DFT results

## Nb2Ru3Zr in No. 65
r2SCAN meta-GGA results
mean Bader effective charge QB of Zr: 1.56 e
mean Bader effective charge QB of Nb: 1.11 e
mean Bader effective charge QB of Ru: -1.26 e

## Nb14RhSn in No. 65
r2SCAN meta-GGA results
mean Bader effective charge QB of Nb: 0.16 e
mean Bader effective charge QB of Rh: -1.38 e
mean Bader effective charge QB of Sn: -0.87 e

## CrO6SnV in No. 102
r²SCAN+U results
mean Bader effective charge QB of Cr: 1.94 e
mean Bader effective charge QB of Sn: 2.62 e
mean Bader effective charge QB of V: 2.43 e
mean Bader effective charge QB of O: -1.17 e

## AcCuO3Rb in No. 12
r²SCAN+U results
mean Bader effective charge QB of Rb: 0.82 e
mean Bader effective charge QB of Cu: 0.96 e
mean Bader effective charge QB of Ac: 2.21 e
mean Bader effective charge QB of O: -1.33 e